[r²SCAN] CaGe2Ni2 (space group I4/mmm): visible light transmission (VLT) at 10 nm film thickness = 45 %, quasi-static Q_LSPR (−ε1/ε2) at 633 nm = 0.19, reflectivity R(λ = 633 nm) = 44 %, difference in reflectivity between polarization directions at a wavelength of 633 nm = 9 points, imaginary part of the interband dielectric function averaged over 800–2500 nm = 21.2, ⟨σ_abs⟩/V over the 700–1350 nm band for a small sphere in H₂O = 8.7 μm² per μm³